First-principles data

Task: estimate the HISS result for monoclinic C₄H₁₂Br₄CuN₂ (space group C2/c) (pressurized to 9 GPa).
Answer: largest spin moment on one atom 0.567 μB

Task: estimate the r2SCAN meta-GGA result for monoclinic Mg₂Zn₃Ga₈ (space group C2/m).
Answer: formation energy 0.00 eV/atom

Task: estimate the r²SCAN+rVV10 result for Cs2B12I12 (space group R-3).
Answer: nearest neighbours (B–B) 1.78 Å, nearest neighbours (B–I) 2.17 Å and nearest neighbours (Cs–I) 3.85 Å

Task: estimate the r²SCAN+rVV10 with HSE06 band edges result for Pna21 ZnSiN2(010) on R-3c Ga2O3(01-12).
Answer: valence offset (film less substrate) 1.02 eV and conduction offset (film less substrate) 1.27 eV

Q: What does r2SCAN meta-GGA give for Y2ZnSi2 (space group C2/m)?
A: The resistivity times mean free path along worst axis is 25.2 ×10⁻¹⁶ Ω m².

Task: estimate the r²SCAN+rVV10 result for amorphous Sn75Zr11In9Zn5 oxide (remark: a learned potential made the glass).
Answer: density 6.39 g/cm³

Q: What does r2SCAN meta-GGA give for the Li 1s core level of LiTaO3 (space group Pnma) (reference: lithium, in space group 229)?
A: The binding energy from the valence band top is 52.39 eV, the binding energy shift is -2.31 eV, the initial state part of the shift is -4.50 eV and the screening part of the shift is 2.19 eV.

Task: estimate the r²SCAN+rVV10 result for orthorhombic CsCeCuS₃ (space group Cmcm) (300 K).
Answer: median free path (heat carriers) 16 nm, median speed (heat carriers) 1.7 km/s and median lifetime (heat carriers) 11 ps

Task: estimate the ωB97X result for monoclinic GaAl₂As₂P (space group Cm).
Answer: computed smallest direct gap 6.804 eV

Task: estimate the optB88-vdW result for the (100) surface of Pd7InSb2 (space group I4/mmm) (6.0 Å film).
Answer: density of states within about 0.2 eV of the Fermi level 0.423 states/eV per atom

Q: What does GGA-PBEsol give for monoclinic Pt₂TiTeSe₅ (space group Cm) (at the lattice parameters of Pt₂PdTeSe₅)?
A: The mean distance to the nearest neighbour is 2.515 Å and the mean distance from the Ti site to its 6 nearest neighbours is 2.588 Å.

Q: What does r2SCAN meta-GGA give for orthorhombic KNbTeO₆ (space group Ima2)?
A: The nearest neighbours (Nb–O) is 1.82 Å, the nearest neighbours (Te–O) is 1.90 Å and the nearest neighbours (K–O) is 2.83 Å.

Task: estimate the r2SCAN meta-GGA result for hexagonal LaCo₃Zn₂ (space group P6/mmm).
Answer: width of hyperbolic range 0.00 eV and mean interband ε2 from 800 to 2500 nm 33

Task: estimate the HSE06 hybrid DFT result for orthorhombic Ni₅Al₃ (space group Cmmm) (biaxially strained by +2% in the (100) plane, cell otherwise fixed) (remark: without LO-TO splitting).
Answer: highest zone-center phonon frequency 381 cm-1

Q: What does GGA-PBEsol give for orthorhombic Mo₃Ag (space group Cmmm) (remark: without LO-TO splitting)?
A: The highest zone-center phonon frequency is 253 cm-1.

Q: What does r2SCAN meta-GGA give for orthorhombic LuRuH₄ (space group Ama2)?
A: The wavelength (dip in reflectance) is 530 nm and the reflectance (dip in reflectance) is 28 %.

Q: What does r²SCAN+rVV10 give for NpHBr2 (space group P63/mmc)?
A: The formation energy is -1.50 eV/atom.

Task: estimate the r²SCAN with HSE06 band edges result for Nd substituting for Tb in hexagonal Tb₃CuSnS₇ (space group P6₃) (remark: further charges may be stable; 4f levels left out).
Answer: transition level above valence band (+1/0) 0.17 eV and transition level below conduction band (+1/0) 2.40 eV

Task: estimate the r2SCAN meta-GGA result for tetragonal TaIr₃Ga₂ (space group P4/mmm).
Answer: resistivity times mean free path along worst axis 14.4 ×10⁻¹⁶ Ω m²

Task: estimate the r2SCAN meta-GGA result for monoclinic YbNbO₄.
Answer: electrons per atom (filled shells, Yb 5d) 1.1, band centre from the valence band top (filled shells, Yb 5d) -3.42 eV, electrons per atom (filled shells, Yb 4f) 13, band centre from the valence band top (filled shells, Yb 4f) -1.33 eV, electrons per atom (filled shells, Nb 4d) 2.5 and band centre from the valence band top (filled shells, Nb 4d) -3.84 eV

Task: estimate the r2SCAN meta-GGA result for tetragonal HfMn₂B₂ (space group I4/mmm).
Answer: states at the Fermi level per eV per atom of its element (Hf 5d) 0.36, states at the Fermi level per eV per atom of its element (Mn 3d) 0.92 and states at the Fermi level per eV per atom of its element (B 2p) 0.10

Q: What does r2SCAN meta-GGA give for Ta4CuAu2 (space group Cmmm) (on the lattice of Ta4CuNi2)?
A: The density of states within about 0.2 eV of the Fermi level is 0.589 states/eV per atom.

Task: estimate the r²SCAN with HSE06 band edges result for Sr vacancy in Sr2Zn2O2SeS (space group P3m1) (site 1b at 1/3 2/3 0.49).
Answer: zero phonon line (electron capture at charge -1) 2.03 eV, relaxation energy (electron capture at charge -1) 0.70 eV, mean phonon energy (electron capture at charge -1) 30 meV, lower bound on the Huang Rhys factor (electron capture at charge -1) 23.3, classical barrier to nonradiative capture (electron capture at charge -1) 0.63 eV and emission peak if radiative (electron capture at charge -1) 1.33 eV

Q: What does r²SCAN with spin–orbit coupling give for electrons in Ca2ScNbO6 (space group P21/c)?
A: The Seebeck coefficient at 300 K (doping 1e+18 per cm³) is -538 μV/K, the Seebeck coefficient at 300 K (doping 1e+19 per cm³) is -346 μV/K, the Seebeck coefficient at 300 K (doping 1e+20 per cm³) is -199 μV/K and the Seebeck coefficient at 300 K (doping 1e+21 per cm³) is -106 μV/K.

Task: estimate the r2SCAN meta-GGA result for tetragonal Y₂MgCu₂ (space group P4/mbm).
Answer: states at the Fermi level 1.07 per eV per atom

Q: What does r2SCAN meta-GGA give for monoclinic Pr₂NiZn (space group P2₁/m)?
A: The density is 6.93 g/cm³, the energy above competing phases is 17 meV/atom and the states at Fermi level is 0.78 per eV per atom.

Task: estimate the r2SCAN meta-GGA result for rhombohedral SrLa₂ZrO₆ (space group R3).
Answer: electron density of states mass 0.85 m_e, effective density of conduction states at 300 K 2e+19 per cm³, distance to the next conduction band 0.45 eV, hole mass 3.1 m_e, hole density of states mass 9.2 m_e and effective density of valence states at 300 K 7e+20 per cm³

Task: estimate the r2SCAN meta-GGA result for tetragonal LiSr₂TeF₃ (space group P4/nmm).
Answer: bulk modulus 53 GPa

Task: estimate the r²SCAN+U result for monoclinic FeIn₃Ti₂O₁₀ (space group P2₁).
Answer: bulk modulus 195 GPa

Task: estimate the r2SCAN meta-GGA result for orthorhombic Cs₃GaSn₄ (space group Pmmn).
Answer: volume 42.7 Å³/atom

Q: What does r²SCAN+rVV10 give for CsSrSbCl6 (space group P312)?
A: The mean Bader charge (Cs) is 0.90 e, the mean Bader charge (Sr) is 1.63 e, the mean Bader charge (Sb) is 1.71 e and the mean Bader charge (Cl) is -0.71 e.

Q: What does DSH give for MgCd2S2Te (space group P3m1)?
A: The computed smallest direct gap is 1.468 eV.